Computed values

Formula & Symmetry & Method & Remark & Result \\
\hline
K$_{4}$Au$_{2}$SbAs & No. 38 & r2SCAN+rVV10 shifted to the HSE06 gap & - & refractive index at 589 nm for light polarized along a 3.70; refractive index at 589 nm for light polarized along b 2.67; index of refraction along c at a wavelength of 589 nm 3.88 \\
C$_{13}$H$_{14}$N$_{2}$O$_{6}$ & No. 1 & r2SCAN+rVV10 shifted to the HSE06 gap & - & 589 nm refractive index along an indicatrix axis inclined at 58° to a 1.58; index of refraction at 36° to the b-axis for a wavelength of 589 nm 1.88; 589 nm refractive index along an indicatrix axis inclined at 32° to a 2.85 \\
KTl3F6 & P21/c & r2SCAN shifted to the HSE06 gap & - & refractive index at 589 nm for light polarized along b 1.74; principal refractive index at 589 nm (axis nearly normal to the ab plane) 1.74; 589 nm refractive index along an indicatrix axis inclined at 10° to a 1.75 \\
CsAgCdF6 & Imma & r2SCAN shifted to the HSE06 gap & - & refractive index at 589 nm for light polarized along a 1.77; refractive index at 589 nm for light polarized along b 1.49; index of refraction along c at a wavelength of 589 nm 1.78 \\
Fr2PdPo2 & Immm & r2SCAN+rVV10 shifted to the HSE06 gap & - & refractive index at 589 nm for light polarized along a 2.72; refractive index at 589 nm for light polarized along b 3.42; index of refraction along c at a wavelength of 589 nm 2.45 \\
RbMgVI$_{6}$ & No. 5 & r2SCAN+U+rVV10 shifted to the HSE06 gap & - & 589 nm refractive index along an indicatrix axis inclined at 6° to a 2.05; principal refractive index at 589 nm (axis nearly normal to the ab plane) 2.13; refractive index at 589 nm for light polarized along b 2.38 \\
Bi$_{2}$CoO$_{5}$ & No. 15 & r2SCAN+U shifted to the HSE06 gap & - & n at 589 nm along the indicatrix axis 28° from the crystallographic c axis 2.00; 589 nm refractive index along an indicatrix axis inclined at 61° to a 2.57; refractive index at 589 nm for light polarized along b 2.61 \\
Y$_{3}$ScS$_{6}$ & No. 11 & r2SCAN shifted to the HSE06 gap & - & 589 nm refractive index along an indicatrix axis inclined at 9° to a 2.74; principal refractive index at 589 nm (axis nearly normal to the ab plane) 2.75; refractive index at 589 nm for light polarized along b 2.77 \\
Ba$_{2}$AsP & No. 8 & r2SCAN+rVV10 shifted to the HSE06 gap & - & n at 589 nm along the indicatrix axis 26° from the crystallographic c axis 2.95; refractive index at 589 nm for light polarized along b 2.94; 589 nm refractive index along an indicatrix axis inclined at 35° to a 3.46 \\
CsSrSbBr$_{6}$ & No. 149 & r2SCAN+rVV10 shifted to the HSE06 gap & - & refractive index perpendicular to the c axis at 589 nm 1.98; index of refraction along c at a wavelength of 589 nm 1.97 \\
Sr2Ca3As4 & P21/c & r2SCAN+rVV10 shifted to the HSE06 gap & - & n at 589 nm along the indicatrix axis 49° from the crystallographic c axis 3.09; refractive index at 589 nm for light polarized along b 3.23; 589 nm refractive index along an indicatrix axis inclined at 26° to a 3.26 \\
Ca7CoN6 & Pbcn & r2SCAN shifted to the HSE06 gap & - & refractive index at 589 nm for light polarized along a 2.92; refractive index at 589 nm for light polarized along b 2.76; index of refraction along c at a wavelength of 589 nm 2.85 \\
AgBi4F13 & I-4 & r2SCAN shifted to the HSE06 gap + spin-orbit coupling & - & refractive index perpendicular to the c axis at 589 nm 1.84; index of refraction along c at a wavelength of 589 nm 1.86 \\
NaRa$_{4}$CuO$_{4}$(CO$_{3}$)$_{2}$ & No. 121 & r2SCAN shifted to the HSE06 gap & - & refractive index perpendicular to the c axis at 589 nm 1.96; index of refraction along c at a wavelength of 589 nm 1.84 \\
NbWAu$_{8}$ & No. 83 & PBEsol & doubtful: two programs disagree under PBEsol & 589 nm refractive index 3.798; 193 nm refractive index 1.325; extinction coefficient κ (λ = 193 nm) 2.106 \\
Fe2Ti3Nb(PO4)6 & P1 & r2SCAN+U shifted to the HSE06 gap & - & n at 589 nm along the indicatrix axis 32° from the crystallographic c axis 1.71; 589 nm refractive index along an indicatrix axis inclined at 53° to a 1.75; n at 589 nm along the indicatrix axis 58° from the crystallographic c axis 1.77 \\
InGeF$_{5}$ & No. 71 & r2SCAN shifted to the HSE06 gap & - & refractive index at 589 nm for light polarized along a 1.63; refractive index at 589 nm for light polarized along b 1.60; index of refraction along c at a wavelength of 589 nm 1.65 \\
TlSeS & C2 & r2SCAN+rVV10 shifted to the HSE06 gap & - & index of refraction at 589 nm for light polarized perpendicular to the ab-plane 3.61; refractive index at 589 nm for light polarized along b 4.13; refractive index at 589 nm for light polarized along a 4.35 \\
BaAl$_{2}$As$_{2}$ & No. 14 & r2SCAN+rVV10 shifted to the HSE06 gap & - & refractive index at 589 nm normal to the bc plane 3.75; index of refraction along c at a wavelength of 589 nm 4.03; refractive index at 589 nm for light polarized along b 4.09 \\
PbFe$_{3}$(P$_{2}$O$_{7}$)$_{2}$ & No. 14 & r2SCAN+U shifted to the HSE06 gap & - & refractive index at 589 nm for light polarized along b 1.80; 589 nm refractive index along an indicatrix axis inclined at 38° to a 1.80; n at 589 nm along the indicatrix axis 16° from the crystallographic c axis 1.82 \\
Ba2AtBr3 & P-4m2 & r2SCAN+rVV10 shifted to the HSE06 gap & - & refractive index perpendicular to the c axis at 589 nm 1.90; index of refraction along c at a wavelength of 589 nm 1.91 \\
CsNaU2O7 & P4/mmm & r2SCAN shifted to the HSE06 gap + spin-orbit coupling & - & refractive index perpendicular to the c axis at 589 nm 2.04; index of refraction along c at a wavelength of 589 nm 2.02 \\
spiroffite (Mn$_{2}$Te$_{3}$O$_{8}$) & - & r2SCAN+U shifted to the HSE06 gap & - & 589 nm refractive index along an indicatrix axis inclined at 37° to a 1.99; refractive index at 589 nm for light polarized along b 2.01; n at 589 nm along the indicatrix axis 29° from the crystallographic c axis 2.12 \\
C$_{10}$H$_{13}$BiI$_{2}$O$_{2}$ & No. 15 & r2SCAN shifted to the HSE06 gap + spin-orbit coupling & - & 589 nm refractive index along an indicatrix axis inclined at 42° to a 1.92; refractive index at 589 nm for light polarized along b 2.00; n at 589 nm along the indicatrix axis 16° from the crystallographic c axis 2.34 \\
PdRhGeO$_{6}$ & No. 102 & r2SCAN shifted to the HSE06 gap & - & refractive index perpendicular to the c axis at 589 nm 2.48; index of refraction along c at a wavelength of 589 nm 1.75 \\
Rb2Ba6Sb5HO & I4/mcm & r2SCAN+rVV10 shifted to the HSE06 gap & - & refractive index perpendicular to the c axis at 589 nm 3.38; index of refraction along c at a wavelength of 589 nm 2.93 \\
Ba$_{3}$MnUS$_{6}$ & No. 167 & r2SCAN+rVV10 shifted to the HSE06 gap & - & refractive index perpendicular to the c axis at 589 nm 2.40; index of refraction along c at a wavelength of 589 nm 2.81 \\
MgBeS$_{2}$ & No. 8 & r2SCAN shifted to the HSE06 gap & - & 589 nm refractive index along an indicatrix axis inclined at 19° to a 2.15; refractive index at 589 nm for light polarized along b 2.15; n at 589 nm along the indicatrix axis 10° from the crystallographic c axis 2.16 \\
K$_{2}$FeC$_{4}$O$_{4}$ & No. 70 & r2SCAN shifted to the HSE06 gap & - & refractive index at 589 nm for light polarized along a 2.07; refractive index at 589 nm for light polarized along b 1.84; index of refraction along c at a wavelength of 589 nm 1.98 \\
CaLuAgS$_{3}$ & No. 12 & r2SCAN shifted to the HSE06 gap & - & 589 nm refractive index along an indicatrix axis inclined at 7° to a 2.60; refractive index at 589 nm for light polarized along b 2.63; principal refractive index at 589 nm (axis nearly normal to the ab plane) 2.65 \\
C8H9I3O2Te & P-1 & r2SCAN+rVV10 shifted to the HSE06 gap & - & 589 nm refractive index along an indicatrix axis inclined at 28° to a 2.01; refractive index at 589 nm normal to the ac plane 2.64; n at 589 nm along the indicatrix axis 16° from the crystallographic c axis 3.38 \\
ScTaRh$_{2}$Sb$_{2}$ & No. 31 & r2SCAN shifted to the HSE06 gap & - & refractive index at 589 nm for light polarized along a 5.11; refractive index at 589 nm for light polarized along b 5.15; index of refraction along c at a wavelength of 589 nm 5.20 \\